rhombohedral Hf$_3$Fe$_8$Ga (R3m, #160) by r²SCAN → E$_{hull}$ 37 meV atom⁻¹, cohesive energy 5.14 eV atom⁻¹, electronic DOS g(E$_F$) 0.52 per eV per atom, bare Sommerfeld coefficient 14.6 mJ/(mol K²), ρ 10.4 g cm⁻³, formation energy with SOC -0.203 eV atom⁻¹
orthorhombic MgPd$_2$ (Pnma, #62) by r²SCAN → C$_v$(50 K) 22.8 J/(mol K), C$_v$(100 K) 47.7 J/(mol K), C$_v$(200 K) 65.4 J/(mol K), C$_v$(298 K) 70.2 J/(mol K), C$_v$(600 K) 73.5 J/(mol K), C$_v$(1000 K) 74.4 J/(mol K)
orthorhombic CdSiAsP (I2$_1$2$_1$2$_1$, #24) by r²SCAN → C$_v$(50 K) 25.6 J/(mol K), C$_v$(100 K) 50.4 J/(mol K), C$_v$(200 K) 77.6 J/(mol K), C$_v$(298 K) 88.0 J/(mol K), C$_v$(600 K) 96.4 J/(mol K), C$_v$(1000 K) 98.4 J/(mol K)
Ca2NdRuO6 (Pc) by PET-OMat corrected by r2SCAN, by thermodynamic integration → heat of fusion by a potential corrected by DFT 109 kJ/mol, volume change on fusion from a machine-learning potential with DFT corrections 5.0 %, temperature of fusion (T$_{fus}$) 1771 K
hexagonal ZrTiCS (P$\bar{6}$m2, #187) by r²SCAN → E$_{hull}$ 35 meV atom⁻¹, cohesive energy 6.69 eV atom⁻¹, electronic DOS g(E$_F$) 0.22 per eV per atom, bare Sommerfeld coefficient 2.04 mJ/(mol K²), ρ 5.43 g cm⁻³
monoclinic Mg$_3$In$_5$ (Cm, #8) by r²SCAN → E$_{hull}$ 61 meV atom⁻¹, cohesive energy 2.19 eV atom⁻¹, electronic DOS g(E$_F$) 0.38 per eV per atom, bare Sommerfeld coefficient 7.20 mJ/(mol K²), ρ 5.52 g cm⁻³
tetragonal La$_4$CSb$_2$ (I4/mmm, #139) by r2SCAN+rVV10 → E$_{hull}$ 76 meV atom⁻¹, cohesive energy 5.25 eV atom⁻¹, electronic DOS g(E$_F$) 0.81 per eV per atom, bare Sommerfeld coefficient 13.44 mJ/(mol K²), ρ 6.28 g cm⁻³, formation energy with SOC -0.931 eV atom⁻¹
TiVS4 (P-3m1), on the lattice of HfVS4 by PBEsol+DMFT → γ 34.014 mJ/(mol K²)
TlAg2InSe4 (I-4) by r2SCAN+rVV10 → E$_{hull}$ 31 meV atom⁻¹, cohesive energy 3.12 eV atom⁻¹, electronic DOS g(E$_F$) 0.003 per eV per atom, bare Sommerfeld coefficient 0.056 mJ/(mol K²), ρ 6.27 g cm⁻³, formation energy with SOC -0.351 eV atom⁻¹
tetragonal YIrAl$_4$Si$_2$ (P4/mmm, #123) by r²SCAN → E$_{hull}$ 26 meV atom⁻¹, cohesive energy 4.98 eV atom⁻¹, electronic DOS g(E$_F$) 0.27 per eV per atom, bare Sommerfeld coefficient 5.12 mJ/(mol K²), ρ 5.23 g cm⁻³, formation energy with SOC -0.609 eV atom⁻¹
Rh2Pd3 (I4/mmm), on the lattice of Rh2Ni3 by PBEsol+DMFT → γ 18.330 mJ/(mol K²)
β-MoGe2 (I4/mmm) by PBEsol+DMFT → γ 1.311 mJ/(mol K²)
orthorhombic Ti$_3$Nb$_2$Zn$_3$ (Immm, #71) by r²SCAN → E$_{hull}$ 60 meV atom⁻¹, cohesive energy 4.05 eV atom⁻¹, electronic DOS g(E$_F$) 0.70 per eV per atom, bare Sommerfeld coefficient 13.20 mJ/(mol K²), ρ 6.75 g cm⁻³
orthorhombic LaRh$_2$Bi$_3$ (Pmc2$_1$, #26) by r²SCAN → E$_{hull}$ 101 meV atom⁻¹, cohesive energy 4.07 eV atom⁻¹, electronic DOS g(E$_F$) 0.63 per eV per atom, bare Sommerfeld coefficient 8.88 mJ/(mol K²), ρ 11.05 g cm⁻³, formation energy with SOC -0.428 eV atom⁻¹
Y8AsP3Te4 (R-3m) by r2SCAN+rVV10 → E$_{hull}$ 15 meV atom⁻¹, cohesive energy 5.46 eV atom⁻¹, electronic DOS g(E$_F$) 0.39 per eV per atom, bare Sommerfeld coefficient 14.7 mJ/(mol K²), ρ 5.56 g cm⁻³, formation energy with SOC -1.806 eV atom⁻¹
amorphous Si$_{0.58}$Ca$_{0.16}$Ti$_{0.15}$Al$_{0.11}$O$_{1.785}$ by r2SCAN+rVV10 (remark: a learned potential made the glass) → phonon entropy S$_{ph}$ (T = 300 K) 1.86 k_B per atom, zero-point vibrational energy 93.1 meV atom⁻¹